## tetragonal Ca3Cu2O4F2 in #139
r2SCAN+U results
net magnetic moment: 0.00 μB per atom

## orthorhombic BaPdIn4 in #51
r2SCAN meta-GGA results
width of hyperbolic range: 0.00 eV
mean interband ε2 from 800 to 2500 nm: 40

## Pnma Sr2Ge(100) on Pnma YFeO3(110)
r2SCAN+rVV10 results
work of separation: 1.88 J/m²
shortest distance across: 2.32 Å
interface dipole: -0.84 eV

## orthorhombic CaRhIn4 (100) in #51, outermost layer a half-occupied layer of In, subsurface In and CaRhIn
r2SCAN meta-GGA results
surface energy: 1.02 J/m²

## tetragonal Ag2MgSiS4 in #82, V(Mg)
HSE06 hybrid DFT results
remark: further charges may be stable
transition level below conduction band (+2/0): 2.64 eV
transition level above valence band (0/-1): 0.83 eV
transition level below conduction band (0/-1): 2.10 eV
transition level above valence band (-1/-2): 0.93 eV
transition level below conduction band (-1/-2): 2.00 eV

## monoclinic FrAuCl4 in #15
r2SCAN+rVV10 results
theoretical least direct gap: 2.08 eV
theoretical band gap with spin-orbit coupling: 1.94 eV
theoretical least direct gap with spin-orbit coupling: 2.04 eV

## rhombohedral indium iodate (In(IO3)3) in #148
r2SCAN+rVV10 and r2SCAN results
electron Frohlich coupling: 3.11
electron polaron binding: 140 meV
electron polaron mass: 1.9 m_e
mean longitudinal polar phonon: 43 meV

## Mg2PtGa in P63/mmc
r2SCAN meta-GGA results
reflectance (450 nm): 52 %
reflectance (550 nm): 54 %
reflectance (633 nm): 52 %
reflectance (650 nm): 52 %

## orthorhombic K4Ag2SbBi in #38, neutral V(Sb), periodic cell with 32 atoms
DFT (PBEsol) results
theoretical gap between filled and empty levels: 0.000 eV

## tetragonal neodymium oxybromide (NdOBr) in #129
HSE06 hybrid DFT results
remark: 4f levels left out
theoretical band gap: 5.65 eV

## InSbTe2 in C2/m
r2SCAN meta-GGA results
theoretical band gap: 0.46 eV

## CuScOSe in P2221
r2SCAN shifted to the HSE06 gap results
theoretical onset above band gap: 0.10 eV
onset of direct absorption at 10 per μm: 3.18 eV
direct absorption at 589 nm: 0.34 per μm
efficiency of an ideal solar cell 0.5 μm thick by direct absorption: 17.9 %

## monoclinic Cs3CaF7 in #8
r2SCAN shifted to the HSE06 gap results
refractive index at 589 nm (at 24° from a): 1.42
refractive index at 589 nm (along b): 1.44
refractive index at 589 nm (at 62° from c): 1.66

## cubic CuNi2S4 in #227
r2SCAN meta-GGA results
bulk modulus: 110 GPa

## monoclinic Na4CrSbO6 in #5
r2SCAN+U results
mean electron effective mass: 0.52 electron masses

## Sr3Sc2Bi4 in C2/m, holes
r2SCAN+SOC results
remark: The undoped crystal's own electrons and holes change the coefficient by 10 μV/K or more up to 10¹⁸ per cm³ at 300 K, up to 10²⁰ at 600 K and up to 10²⁰ at 900 K, and the second set's often at heavier doping and lower temperature too. Those values hang on the gap, and on giving electrons and holes the same relaxation time. r2SCAN usually makes a gap too narrow
Seebeck coefficient at 600 K (doping 1e+18 per cm³): 148 μV/K
Seebeck coefficient at 600 K (doping 1e+19 per cm³): 173 μV/K
Seebeck coefficient at 600 K (doping 1e+20 per cm³): 200 μV/K
Seebeck coefficient at 600 K (doping 1e+21 per cm³): 65 μV/K

## monoclinic Ba5SnTe6 in #12
r2SCAN and r2SCAN+rVV10 results
electronic permittivity: 6.55
ionic permittivity: 22.0
refractive index: 2.56
birefringence: 0.008
reflectance below the gap: 0.192
electronic polarisability: 76.9 Å³ per formula unit

## orthorhombic ordered Zr0.5Ti0.5MnCo in #44, (1+1) SL
mBEEF results
remark: doubtful
density of states within about 0.4 eV of the Fermi level: 0.874 states/eV per atom
spin polarisation near the Fermi level: -6.50 %
largest spin moment on one atom: 2.328 μB

## Mg4P6N12Te in I-43m, at 300 K
r2SCAN meta-GGA results
isotopically pure lattice thermal conductivity: 24 W/(m K)
isochoric heat capacity: 1.89 MJ/(m³ K)
heat capacity weighted anharmonic linewidth percent of frequency: 0.59
cubic forces at classical thermal displacements percent of harmonic: 12

## orthorhombic V12Au3Ge in #47
r2SCAN meta-GGA results
volume: 14.3 Å³ per atom

## trigonal ordered PbSi0.25Ge0.75 in #156, (10-10)-plane biaxial strain: -0.75%
r2SCAN meta-GGA results
density of states within about 0.2 eV of the Fermi level: 0.131 states/eV per atom
energy relative to the unstrained cell: 0.928 meV/atom
mean in-plane stress, positive in tension: -0.664 GPa

## monoclinic CaGaTaO5 in #15
r2SCAN meta-GGA results
highest polar longitudinal frequency: 824 cm-1

## CuInGeSe4 in I-4
HSE06+SOC results
undoped Seebeck coefficient (900 K): -598 μV/K

## trigonal GdPtSbO6 in #149
HSE06 hybrid DFT results
theoretical least direct gap: 4.22 eV
theoretical band gap with spin-orbit coupling: 4.07 eV